HfZrCr4 (F-43m) was studied in PET-OMat-S (machine-learned potential), where its volume of the conventional unit cell equals 359.6 Å³ and its number of formula units Z equals 4.